Computed values

[r2SCAN meta-GGA] KBiO2 (C2/c), +3% biaxial strain in the (010) plane: total energy per atom referenced to zero strain = 10.10 meV atom⁻¹, average in-plane normal stress (+ tensile, − compressive) = 2.767 GPa
[r2SCAN+rVV10] C17H14ClN3O4S (P-1): Vzz at the S nucleus = 17.8 ×10²¹ V/m², S quadrupolar asymmetry parameter ηQ = 0.80, abs(CQ) for S = 29.8 MHz, frequency of the uppermost S NQR line = 16.4 MHz, Vzz at the Cl nucleus = 34.8 ×10²¹ V/m², Cl quadrupolar asymmetry parameter ηQ = 0.13
[r2SCAN + SOC] PtP₂O₇ (P2₁/c), hole carriers: Seebeck coefficient S at T = 600 K and doping concentration 1e+18 cm⁻³ = 717 μV K⁻¹, Seebeck coefficient S at T = 600 K and doping concentration 1e+19 cm⁻³ = 518 μV K⁻¹, Seebeck coefficient S at T = 600 K and doping concentration 1e+20 cm⁻³ = 321 μV K⁻¹, Seebeck coefficient S at T = 600 K and doping concentration 1e+21 cm⁻³ = 126 μV K⁻¹
[HSE06 hybrid DFT] Sn2VF8 (C2/m): theoretical smallest direct gap = 2.82 eV, theoretical electronic band gap Eg with SOC included = 2.77 eV
[r2SCAN meta-GGA] ZnSr₂O₂BrCl (I4mm): theoretical bandgap energy = 2.25 eV
[PBEsol+DMFT] MoWTa₂ (Fm3̄m): largest screened d-shell local moment in the paramagnetic phase = 0.066 μB, largest instantaneous d-shell moment m_inst = 1.729 μB, quasiparticle mass enhancement = 1.031
[r2SCAN+rVV10] Bi₅Y₆Te (C2/m): Y 4d contribution to N(EF) in states per eV per Y atom = 0.33, Bi 6s contribution to N(EF) in states per eV per Bi atom = 0.001, Bi 6p contribution to N(EF) in states per eV per Bi atom = 0.060, Te 5s contribution to N(EF) in states per eV per Te atom = 0.001, Te 5p contribution to N(EF) in states per eV per Te atom = 0.039
[r2SCAN meta-GGA] NbZnLaBaO₆ (P1): bulk-to-shear modulus ratio = 2.44, longitudinal sound velocity = 5.83 km s⁻¹, shear-wave speed cs = 3.00 km s⁻¹, Debye velocity = 3.36 km s⁻¹, Debye temperature θD = 423 K, lower limit of lattice thermal conductivity = 1.2 W m⁻¹ K⁻¹
[r2SCAN+SOC] PbSn₂Pt₃ (R32): ΔEf = -0.45 eV/atom
[HISS] Zr₅P₂Se₄ (C2/m): density of states within about 0.4 eV of the Fermi energy = 0.248 states/eV per atom
[MEAM (force field)] MoPt2-type Pt₂V (Immm), -1% biaxial strain in the (001) plane: total energy per atom referenced to zero strain = 3.361 meV atom⁻¹, average in-plane normal stress (+ tensile, − compressive) = -3.709 GPa
[r2SCAN with HSE06 band edges] Ca₂Mg(PO₄)₂·2H₂O (P1̄), lithium incorporated on the calcium sublattice (remark: further charges may be stable): emission linewidth at 300 K for electron capture by the 0 charge state = 0.97 eV